Simulation summary

trigonal Ga3 In1 P1 Sb3 (space group P3m1, No. 156) / HISS / unit-cell volume: 220.8 Å³ / number of formula units Z: 1
CdHgSeTe (space group Pmm2) / r2SCAN meta-GGA / unit-cell volume: 129.1 Å³ / number of formula units Z: 1
monoclinic S4 Se1 Te1 Y4 (space group C2/m, No. 12) / r²SCAN+D3(BJ) / unit-cell volume: 570.3 Å³ / number of formula units Z: 2
rhombohedral Bi1 Ir1 O6 Pb2 (space group R-3, No. 148) / MACE-MPA-0 (machine-learned potential) / unit-cell volume (hexagonal axes, 30 atoms): 450.4 Å³
monoclinic P2 Pb2 S7 (space group C2, No. 5) / DFT (PBE) (remark: doubtful: it relaxed to a cell whose proportions differ from the given one's by over 8%) / unit-cell volume (22 atoms): 601.8 Å³
tetragonal Lu2 O2 Po1 (space group I4/mmm, No. 139) / r²SCAN+rVV10 / unit-cell volume (10 atoms): 184.5 Å³
tetragonal As1 H1 Li4 (space group I41/a, No. 88) / revPBE / unit-cell volume: 378.6 Å³ / number of atoms in the cell: 24
Sr2Ni12Ge7 (space group P-6) / r2SCAN meta-GGA / unit-cell volume (21 atoms): 294.2 Å³
orthorhombic Cd3 Pb1 S1 Se3 (space group Pmm2, No. 25) / BLYP / unit-cell volume: 260.8 Å³ / number of atoms in the cell: 8 / volume per atom: 32.60 Å³
KO (space group P-6m2) / MACE-MPA-0+D3(BJ) (machine-learned potential) / unit-cell volume: 73.50 Å³ / number of atoms in the cell: 4 / volume per atom: 18.37 Å³
tetragonal Ga2 Ge1 Te1 (space group I-42d, No. 122) / HSE06 hybrid DFT / unit-cell volume (Z = 4): 428.3 Å³
cubic Nb1 Ru1 V1 W1 (space group F-43m, No. 216) / r2SCAN meta-GGA / unit-cell volume (16 atoms): 241.4 Å³ / volume per atom: 15.09 Å³
orthorhombic Al1 Cr1 Fe1 Re1 (space group Pmmm, No. 47) / DFT (PBEsol) / unit-cell volume: 49.25 Å³ / number of atoms in the cell: 4 / volume per atom: 12.31 Å³
Ba2Cd3Al (space group Pma2) / r²SCAN+rVV10 / unit-cell volume (Z = 2): 361.7 Å³ / volume per atom: 30.14 Å³
Hf2ZrC2N (space group P-3m1) / DFT (PBEsol) / unit-cell volume: 72.77 Å³ / number of atoms in the cell: 6
MnAu5 (space group Cmmm) / r2SCAN meta-GGA / unit-cell volume (Z = 2): 206.5 Å³